Computed values

We ran r²SCAN on Cd$_{2}$O$_{3}$H$_{3}$Cl (Pnma) and found that its electron effective mass is 0.38 m₀.